DFT-r2SCAN predicts that Rh3GdSi2 in P6/mmm has a mean atoms-in-molecules (AIM) charge on Gd of 1.71 e, a mean atoms-in-molecules (AIM) charge on Rh of -0.95 e and a mean atoms-in-molecules (AIM) charge on Si of 0.57 e.

DFT-r2SCAN gives Zn2Y2Ca in P4/mbm a mean atoms-in-molecules (AIM) charge on Ca of 1.17 e, a mean atoms-in-molecules (AIM) charge on Y of 1.29 e and a mean atoms-in-molecules (AIM) charge on Zn of -1.88 e.

DFT-r2SCAN gives GaZn2PtSr in Imm2 a mean atoms-in-molecules (AIM) charge on Sr of 1.41 e, a mean atoms-in-molecules (AIM) charge on Pt of -1.20 e, a mean atoms-in-molecules (AIM) charge on Zn of -0.08 e and a mean atoms-in-molecules (AIM) charge on Ga of -0.07 e.

DFT-r2SCAN gives ZrNiZn2 in Pmmn a mean atoms-in-molecules (AIM) charge on Zr of 1.55 e, a mean atoms-in-molecules (AIM) charge on Ni of -1.06 e and a mean atoms-in-molecules (AIM) charge on Zn of -0.24 e.

r²SCAN+rVV10 predicts that C2H6KN4O4P in Fdd2 has a mean atoms-in-molecules (AIM) charge on K of 0.90 e, a mean atoms-in-molecules (AIM) charge on C of 2.01 e, a mean atoms-in-molecules (AIM) charge on P of 3.77 e, a mean atoms-in-molecules (AIM) charge on O of -1.42 e, a mean atoms-in-molecules (AIM) charge on N of -1.49 e and a mean atoms-in-molecules (AIM) charge on H of 0.49 e.

DFT-r2SCAN gives ZnAuPdHf in F-43m a mean atoms-in-molecules (AIM) charge on Hf of 1.84 e, a mean atoms-in-molecules (AIM) charge on Pd of -0.92 e, a mean atoms-in-molecules (AIM) charge on Au of -1.23 e and a mean atoms-in-molecules (AIM) charge on Zn of 0.31 e.

DFT-r2SCAN gives Ti3RuTe6 in R-3 a mean atoms-in-molecules (AIM) charge on Ti of 1.43 e, a mean atoms-in-molecules (AIM) charge on Ru of -0.02 e and a mean atoms-in-molecules (AIM) charge on Te of -0.71 e.

DFT-r2SCAN predicts that UCa2H8 in Immm has a mean atoms-in-molecules (AIM) charge on Ca of 1.49 e, a mean atoms-in-molecules (AIM) charge on U of 2.00 e and a mean atoms-in-molecules (AIM) charge on H of -0.62 e.

DFT-r2SCAN gives GaMgCa3 in Cmcm a mean atoms-in-molecules (AIM) charge on Ca of 1.17 e, a mean atoms-in-molecules (AIM) charge on Mg of -1.16 e and a mean atoms-in-molecules (AIM) charge on Ga of -2.34 e.

DFT-r2SCAN gives ZnCoFe2 in P4/mmm a mean atoms-in-molecules (AIM) charge on Fe of 0.14 e, a mean atoms-in-molecules (AIM) charge on Co of -0.19 e and a mean atoms-in-molecules (AIM) charge on Zn of -0.09 e.

DFT-r2SCAN predicts that Co2MnMgC in P4/mmm has a mean atoms-in-molecules (AIM) charge on Mg of 1.57 e, a mean atoms-in-molecules (AIM) charge on Mn of 0.27 e, a mean atoms-in-molecules (AIM) charge on Co of -0.17 e and a mean atoms-in-molecules (AIM) charge on C of -1.49 e.

r²SCAN+rVV10 gives Bi3La4N2 in C2/m a mean atoms-in-molecules (AIM) charge on La of 1.65 e, a mean atoms-in-molecules (AIM) charge on Bi of -1.09 e and a mean atoms-in-molecules (AIM) charge on N of -1.65 e.

DFT-r2SCAN predicts that GaPO2S2 in C2 has a mean atoms-in-molecules (AIM) charge on Ga of 1.67 e, a mean atoms-in-molecules (AIM) charge on P of 2.92 e, a mean atoms-in-molecules (AIM) charge on O of -1.48 e and a mean atoms-in-molecules (AIM) charge on S of -0.82 e.

r²SCAN+rVV10 predicts that AgInS2 in P3m1 has a mean atoms-in-molecules (AIM) charge on Ag of 0.42 e, a mean atoms-in-molecules (AIM) charge on In of 1.29 e and a mean atoms-in-molecules (AIM) charge on S of -0.86 e.

r²SCAN+rVV10 gives Os3H2C8O8S2 in C2/c a mean atoms-in-molecules (AIM) charge on Os of 1.03 e, a mean atoms-in-molecules (AIM) charge on H of -0.24 e, a mean atoms-in-molecules (AIM) charge on C of 1.01 e, a mean atoms-in-molecules (AIM) charge on O of -1.18 e and a mean atoms-in-molecules (AIM) charge on S of -0.62 e.

r²SCAN+U predicts that TiFeZnLaO6 in Pc has a mean atoms-in-molecules (AIM) charge on La of 2.17 e, a mean atoms-in-molecules (AIM) charge on Zn of 1.31 e, a mean atoms-in-molecules (AIM) charge on Fe of 1.89 e, a mean atoms-in-molecules (AIM) charge on Ti of 2.33 e and a mean atoms-in-molecules (AIM) charge on O of -1.28 e.

r²SCAN+rVV10 predicts that Rb2Mn3S4 in Ibam has a mean atoms-in-molecules (AIM) charge on Rb of 0.82 e, a mean atoms-in-molecules (AIM) charge on Mn of 1.12 e and a mean atoms-in-molecules (AIM) charge on S of -1.25 e.

DFT-r2SCAN predicts that IrRh5V2 in Amm2 has a mean atoms-in-molecules (AIM) charge on V of 1.30 e, a mean atoms-in-molecules (AIM) charge on Rh of -0.39 e and a mean atoms-in-molecules (AIM) charge on Ir of -0.68 e.

DFT-r2SCAN predicts that ordered Mg0.5Zn0.5PdAl in P-3m1 has a mean atoms-in-molecules (AIM) charge on Mg of 1.61 e, a mean atoms-in-molecules (AIM) charge on Pd of -2.05 e, a mean atoms-in-molecules (AIM) charge on Zn of -0.46 e and a mean atoms-in-molecules (AIM) charge on Al of 1.47 e.

r²SCAN+rVV10 gives K3SbSeS3 in R3c a mean atoms-in-molecules (AIM) charge on K of 0.82 e, a mean atoms-in-molecules (AIM) charge on Sb of 1.52 e, a mean atoms-in-molecules (AIM) charge on Se of -0.90 e and a mean atoms-in-molecules (AIM) charge on S of -1.02 e.

r²SCAN+rVV10 predicts that Cm(NO3)(SO4)·3H2O in P2_1/m has a mean atoms-in-molecules (AIM) charge on N of 0.90 e, a mean atoms-in-molecules (AIM) charge on H of 0.64 e, a ⟨q_Bader⟩(Cm) of 2.30 e, a mean atoms-in-molecules (AIM) charge on S of 4.08 e and a mean atoms-in-molecules (AIM) charge on O of -1.11 e.

DFT-r2SCAN predicts that Ni6Zr2Si in C2/m has a mean atoms-in-molecules (AIM) charge on Zr of 1.63 e, a mean atoms-in-molecules (AIM) charge on Ni of -0.53 e and a mean atoms-in-molecules (AIM) charge on Si of -0.09 e.

r²SCAN+rVV10 gives C28H28Br2Cd2N4O10 in P-1 a mean atoms-in-molecules (AIM) charge on N of -1.32 e, a mean atoms-in-molecules (AIM) charge on H of 0.15 e, a mean atoms-in-molecules (AIM) charge on Cd of 1.38 e, a mean atoms-in-molecules (AIM) charge on C of 0.39 e, a mean atoms-in-molecules (AIM) charge on O of -1.26 e and a mean atoms-in-molecules (AIM) charge on Br of -0.11 e.

DFT-r2SCAN predicts that Hf2ULi2Se6 in C2/m has a mean atoms-in-molecules (AIM) charge on Li of 0.91 e, a mean atoms-in-molecules (AIM) charge on U of 1.80 e, a mean atoms-in-molecules (AIM) charge on Hf of 1.98 e and a mean atoms-in-molecules (AIM) charge on Se of -1.26 e.